Calculated properties

IrPtSi (F-43m, cubic)
functional: LDA
cell volume (Z = 4): 174.3 Å³
volume per atom: 14.53 Å³

Zn3InGaN4 (P-43m, cubic)
functional: r²SCAN
cell volume: 116.2 Å³
number of atoms in the cell: 9
volume per atom: 12.91 Å³